Simulation summary

At the DFT (r2SCAN) level, lithium-intercalated graphite (LiC₆) shows a total magnetic moment of 0.00 μB/formula unit. At the r2SCAN+rVV10 level, Ca2GeO4 (Pnma) shows a total magnetic moment of 0.00 μB/formula unit. At the DFT (r2SCAN) level, LaCuS₂ (P2₁/c) shows a total magnetic moment of 0.00 μB/formula unit. At the r2SCAN+U level, CaNi₂F₆ (P3̄1m) (remark: the magnetic order is undecided) shows a total magnetic moment of 4.00 μB/formula unit. At the r2SCAN+rVV10 level, La₂Yb₂Te₅ (C2/m) shows a total magnetic moment of 0.00 μB/formula unit. At the hybrid DFT (HSE06) level, Au₂CrO₂ (P3̄m1) (remark: another spin order may be lower) shows a total magnetic moment of 2.95 μB/formula unit. According to PBEsol0, Ce₂TaPO₈ (Cm) (remark: another spin order may be lower) has a total magnetic moment of 2.00 μB/formula unit. At the r2SCAN+rVV10 level, Ba₃ScRuSbO₄ (P4/nmm) shows a total magnetic moment of 0.00 μB/formula unit. At the DFT (r2SCAN) level, V₁₆OSe₁₅ (Fmm2) shows a total magnetic moment of 0.00 μB/formula unit. According to DFT (r2SCAN), TcPt₄ (R3̄m) has a total magnetic moment of 0.00 μB/formula unit. According to DFT-PBEsol, MgTi₂WN₄ (P6₃/mmc) has a total magnetic moment of 0.00 μB/formula unit. At the r2SCAN+rVV10 level, Rb₃SnSbH₂ (R3m) shows a total magnetic moment of 0.00 μB/formula unit. According to DFT (r2SCAN), ZrSn2O6 (P-31m) has a total magnetic moment of 0.00 μB/formula unit. According to r2SCANh, Li6SbAs (I41/amd) has a total magnetic moment of 0.00 μB/formula unit. According to DFT (r2SCAN), Cd₂₄Zn₇TiO₃₂ (Cm) has a total magnetic moment of 0.00 μB/formula unit. According to TM, Ti₂VSnSe₈ (P3m1) (remark: another spin order may be lower) has a total magnetic moment of 1.08 μB/formula unit.